DFT results

DFT (r2SCAN) gives AuTi5N2 [Cmmm, orthorhombic] a cell volume V (Z = 2) of 214.2 Å³.

r²SCAN+SOC predicts that Ru2ZrHfP2 [P-4m2, tetragonal] has a cell volume V of 105.2 Å³ and a number of formula units Z of 1.

r²SCAN+rVV10 predicts that AuCsTe [Pmma, orthorhombic] has a cell volume V of 233.3 Å³ and a number of formula units Z of 2.

PET-OMAD-S (machine-learned potential) predicts that AlIn2Sb3 [P3m1, trigonal] has a cell volume V (Z = 2) of 392.0 Å³.

DFT (LDA) gives lithium fluoride a cell volume V (Z = 4) of 59.85 Å³.

DFT (r2SCAN) gives RhGaGe [Ima2] a cell volume V (12 atoms) of 187.8 Å³.

DFT (LDA) gives Mo2WNb [Fm-3m, cubic] a cell volume V (Z = 4) of 249.3 Å³ and a volume per atom of 15.58 Å³.

r²SCANh gives NbCd2LuO6 [R3, rhombohedral] a cell volume V (hexagonal axes, Z = 3) of 385.2 Å³.

DFT (r2SCAN) predicts that hexagonal potassium arsenide has a cell volume V (Z = 2) of 297.7 Å³.

r²SCAN+rVV10 gives C4H12Cl4Se2Te [P2_1/c, monoclinic] a cell volume V (46 atoms) of 644.0 Å³.

hybrid DFT (HSE06) predicts that GaAl3P3Bi [R3m, rhombohedral] has a cell volume V (hexagonal axes, Z = 3) of 550.3 Å³.

r²SCAN+rVV10 predicts that Mg3ZnTe4 [I-42m] has a cell volume V (16 atoms) of 514.7 Å³.

N12 gives Sn2ScLiO6 [R3, rhombohedral] a cell volume V (hexagonal axes, Z = 3) of 340.4 Å³.

MACE-MPA-0 (machine-learned potential) gives In6SbAs5 [Cm] a cell volume V of 743.0 Å³, a number of formula units Z of 2 and a volume per atom of 30.96 Å³.

DFT (PBEsol) predicts that ZnCr2 [I4/mmm, tetragonal] (remark: not the ground state; doubtful) has a cell volume V (6 atoms) of 72.22 Å³.

PET-OMat-S (machine-learned potential) predicts that SnIn2Se2Te2 [I-4m2] has a cell volume V (14 atoms) of 424.9 Å³.